compound & space group & theory & result \\
\hline
SrCa2CuF8 & P-1 & r2SCAN & elastic constant (C24) -12.4 GPa; elastic constant (C25) 0.1 GPa; elastic constant (C26) 2.1 GPa; elastic constant (C34) -1.0 GPa; elastic constant (C35) 1.9 GPa; elastic constant (C36) 2.4 GPa \\
C$_{20}$H$_{20}$Cl$_{2}$MnN$_{4}$O$_{2}$ & P$\bar{1}$ & r²SCAN+rVV10 & elastic constant (C45) 0.7 GPa; elastic constant (C46) 3.5 GPa; elastic constant (C56) 1.1 GPa \\
Sr$_{6}$Bi$_{2}$O$_{11}$ & P1 & r2SCAN & elastic constant (C24) 5.3 GPa; elastic constant (C25) 2.2 GPa; elastic constant (C26) 5.5 GPa; elastic constant (C34) -3.0 GPa; elastic constant (C35) -3.0 GPa; elastic constant (C36) -0.5 GPa \\
Sr6YFe(BO3)6 & R-3 & r²SCAN+U & elastic constant (C11) 139 GPa; elastic constant (C12) 48.6 GPa; elastic constant (C13) 57.1 GPa; elastic constant (C33) 199 GPa; elastic constant (C44) 47.7 GPa; elastic constant (C14) -1.8 GPa \\
C$_{6}$H$_{12}$MnN$_{8}$O$_{4}$ & P$\bar{1}$ & r²SCAN+rVV10 & elastic constant (C45) -0.3 GPa; elastic constant (C46) 2.1 GPa; elastic constant (C56) -0.9 GPa \\
SbTe$_{2}$Se$_{6}$ & C2/m & r²SCAN+rVV10 & elastic constant (C46) 8.8 GPa \\
MgFe(SeO4)2 & I-4m2 & r²SCAN+U and HSE06 & elastic constant (C11) 136 GPa; elastic constant (C12) 35.3 GPa; elastic constant (C13) 82.1 GPa; elastic constant (C33) 260 GPa; elastic constant (C44) 27.5 GPa; elastic constant (C66) 19.4 GPa \\
Ag$_{2}$Mg$_{2}$F$_{7}$ & Fd$\bar{3}$m & r2SCAN & elastic constant (C11) 139 GPa; elastic constant (C12) 75.8 GPa; elastic constant (C44) 32.2 GPa \\